When ZrNI on In2Se3-tet is calculated with HSE06 with r2SCAN's spin-orbit shift, the computed energy gap of In2Se3-tet is 1.50 eV and the computed energy gap of ZrNI is 1.17 eV. When a zirconium trisulfide/gallium germanium telluride van der Waals heterostructure is calculated with HSE06 with r2SCAN's spin-orbit shift, the computed energy gap of GaGeTe is 1.58 eV and the computed energy gap of ZrS3 is 2.01 eV. We ran HSE06 with r2SCAN's spin-orbit shift on a gallium(II) sulfide/tin diselenide van der Waals heterostructure and found that its computed energy gap of SnSe2 is 1.452 eV and its computed energy gap of GaS is 3.297 eV. When a platinum ditelluride/tungsten sulfoselenide van der Waals heterostructure is calculated with HSE06 with r2SCAN's spin-orbit shift, the computed energy gap of WSeS is 1.90 eV and the computed energy gap of PtTe2 is 0.646 eV. We ran HSE06 with r2SCAN's spin-orbit shift on a bismuth oxychloride/platinum diselenide van der Waals heterostructure and found that its computed energy gap of PtSe2 is 1.74 eV and its computed energy gap of BiOCl is 3.51 eV. When SnSe2 on ZrNI is calculated with HSE06 with r2SCAN's spin-orbit shift, the computed energy gap of ZrNI is 1.17 eV and the computed energy gap of SnSe2 is 1.45 eV. When a Mo0.75W0.25S2/tungsten diselenide van der Waals heterostructure is calculated with HSE06 with r2SCAN's spin-orbit shift, the computed energy gap of WSe2 is 1.720 eV and the computed energy gap of Mo0.75W0.25S2 is 2.064 eV. When GaSe on WTeS is calculated with HSE06 with r2SCAN's spin-orbit shift, the computed energy gap of WTeS is 1.649 eV and the computed energy gap of GaSe is 2.983 eV.